Computed values

AlNTi$_2$ in No. 194 by phonons alone in r²SCAN, at 300 K => mean free path of electrons at 300 K in r2SCAN, with any correction for spin-orbit coupling 8.3 nm, phonon-limited resistivity at 300 K 17.93 μΩ cm [measured: resistivity = 25 μΩ cm (MAX phase, 300 K, residual resistivity ratio 8.5)]